Within revTPSS, ordered Hf$_{2}$Se$_{0.5}$S$_{0.5}$ [P-6m2] is found to have a unit-cell volume of 118.1 Å³ and a number of atoms in the cell of 6.
Within PBEsol, cinnabar-type HgTe is found to have a unit cell volume (6 atoms) of 179.2 Å³.
Within r2SCAN+rVV10, Fe$_{2}$BiNbO$_{6}$ [R3] is found to have a unit cell volume (hexagonal axes) of 355.2 Å³ and a number of atoms in the cell of 30.
Within PET-OMat-S (machine-learned potential), Ti$_{3}$Mg$_{2}$ [R-3m] is found to have a unit cell volume (hexagonal axes) of 285.1 Å³ and a number of formula units Z of 3.
SbVO$_{4}$ [I4$_{1}$/a] was studied in r2SCAN, where its unit cell volume equals 288.0 Å³, its number of formula units Z equals 4 and its volume per atom equals 12.00 Å³.
Within r2SCAN, VNb$_{2}$CN$_{2}$ [I4/mmm] is found to have a cell volume V of 124.9 Å³ and a number of atoms in the cell of 12.
Au$_{2}$ZnO$_{4}$ [I4$_{1}$/a] was studied in PBEsol, where its conventional cell volume (Z = 4) equals 336.2 Å³.
KTl$_{2}$InF$_{4}$ [Pm] was studied in LDA, where its volume of the unit cell equals 151.5 Å³ and its number of atoms in the cell equals 8.